r2SCAN predicts that the Eu-Al compound EuAl (Pmmn) has an energy above the convex hull of 0.0 meV atom⁻¹, a cohesive energy of 3.24 eV per atom, a D(E_F) of 0.72 per eV per atom, a bare Sommerfeld coefficient of 3.40 mJ/(mol K²) and a density of 5.51 g/cm³.
r2SCAN+U predicts that the strontium copper rhodium oxide Sr₄CuRh₂O₉ (C2) has an energy above the convex hull of 0.0 meV atom⁻¹, a D(E_F) of 0.27 per eV per atom, a bare Sommerfeld coefficient of 10.2 mJ/(mol K²) and a density of 5.85 g/cm³.
r2SCAN gives MnIrGe (Pnma) an energy above the convex hull of 7 meV atom⁻¹, a cohesive energy of 5.16 eV per atom, a D(E_F) of 0.22 per eV per atom, a bare Sommerfeld coefficient of 1.56 mJ/(mol K²), a density of 11.63 g/cm³ and a ΔH_f (incl. SOC) of -0.400 eV per atom.
r2SCAN predicts that ordered FeSb₀.₅As₁.₅ (Pm) has an energy above the convex hull of 61 meV atom⁻¹, a cohesive energy of 3.46 eV per atom, a D(E_F) of 0.21 per eV per atom, a bare Sommerfeld coefficient of 1.47 mJ/(mol K²), a density of 7.38 g/cm³ and a ΔH_f (incl. SOC) of -0.041 eV per atom.
PBEsol+DMFT predicts that NiCoIr₂Zr₂Hf₂ (P4̄m2) has an electronic specific-heat coefficient γ of 29.008 mJ/(mol K²).
r2SCAN+rVV10 predicts that a-NbTiOx (Nb:Ti = 76:24) (remark: a learned potential made the glass) has a S_vib at room temperature of 2.29 k_B per atom and a ZPVE of 72.3 meV atom⁻¹.
r2SCAN gives La2B5 (C2/c) an energy above the convex hull of 6 meV atom⁻¹, a cohesive energy of 6.10 eV per atom, a D(E_F) of 0.27 per eV per atom, a bare Sommerfeld coefficient of 4.41 mJ/(mol K²) and a density of 5.48 g/cm³.
harmonic phonons in HSE06 (as a correction to r2SCAN's, with PBEsol+U's Born charges) predicts that MgNiGe2O6 (R3) (element: O) has an ω_upper/ω_lower of the lowest phonon gap (HSE06, 1 if none) of 1, a ZPE (HSE06) of 78.0 meV atom⁻¹, a vibrational entropy at 298 K (HSE06) of 145 J/(mol K), an isochoric phonon heat capacity at 298 K (harmonic, HSE06 hybrid functional) of 177 J/(mol K), an average O phonon frequency (HSE06) of 510 cm⁻¹ and a HSE06-calculated mean force constant of the oxygen sublattice of 268 N/m.
r2SCAN predicts that the magnesium rhodium ruthenium oxide MgRh₂RuO₆ (R3) has a vibrational contribution to the entropy at 50 K of 6 J/(mol K), a vibrational contribution to the entropy at 100 K of 29 J/(mol K), a vibrational contribution to the entropy at 200 K of 95 J/(mol K), a vibrational contribution to the entropy at 298 K of 159 J/(mol K), a vibrational contribution to the entropy at 600 K of 306 J/(mol K) and a vibrational contribution to the entropy at 1000 K of 427 J/(mol K).
r2SCAN+rVV10 predicts that the europium platinum bromide EuPtBr₆ (C2/c) has an energy above the convex hull of 0.0 meV atom⁻¹, a cohesive energy of 3.29 eV per atom, a D(E_F) of 0.59 per eV per atom, a bare Sommerfeld coefficient of 11.04 mJ/(mol K²), a density of 6.02 g/cm³ and a ΔH_f (incl. SOC) of -1.108 eV per atom.
r2SCAN predicts that double perovskite Ba2YSbO6 (Fm-3m) has a vibrational contribution to the entropy at 50 K of 22 J/(mol K), a vibrational contribution to the entropy at 100 K of 76 J/(mol K), a vibrational contribution to the entropy at 200 K of 173 J/(mol K), a vibrational contribution to the entropy at 298 K of 249 J/(mol K), a vibrational contribution to the entropy at 600 K of 404 J/(mol K) and a vibrational contribution to the entropy at 1000 K of 527 J/(mol K).
r2SCAN predicts that the Ca-Ag-Zn-Al compound CaAg₄Zn₂Al (R3̄m) has an energy above the convex hull of 115 meV atom⁻¹, a cohesive energy of 2.61 eV per atom, a D(E_F) of 0.30 per eV per atom, a bare Sommerfeld coefficient of 5.60 mJ/(mol K²) and a density of 7.03 g/cm³.